Simulation summary

film of PtTl on a-HfO2
functional: r2SCAN
remark: a learned potential made the glass; this method failed a lab check: effective work function on HfO₂
effective work function: 4.235 eV

film of largely disordered Be3Sc on a-HfSiO4
functional: r2SCAN
remark: a learned potential made the glass; this method failed its lab check
effective work function: 3.596 eV

film of largely disordered Ir3Pb on a-Al2O3
functional: r2SCAN
remark: a learned potential made the glass; this method failed its lab check
effective work function: 4.693 eV

crystalline Ti3Nb on amorphous Al2O3
functional: r2SCAN
remark: a learned potential made the glass; this method failed its lab check
effective work function: 3.811 eV

Al3Sr on amorphous HfO2
functional: r2SCAN
remark: a learned potential made the glass; this method failed a lab check: effective work function on HfO₂
effective work function: 3.213 eV

film of Sr on a-SiO2
functional: r2SCAN
remark: a learned potential made the glass
effective work function: 2.78 eV
work function of the parted electrode: 2.56 eV

film of crystalline ZrC on a-Al2O3, with 2 interfacial O atoms per nm²
functional: r2SCAN
remark: a learned potential made the glass; this method failed its lab check
effective work function: 3.560 eV

Sn3Ti on amorphous Al2O3
functional: r2SCAN
remark: a learned potential made the glass; this method failed a lab check: effective work function on HfO₂
effective work function: 4.15 eV